When W₂Mo₂Si₇Ge (I4mm) is calculated with PET-MAD-S 1.6 (machine-learned potential), the lowest optical phonon frequency at Γ (imaginary shown as negative) is 149.0 cm-1.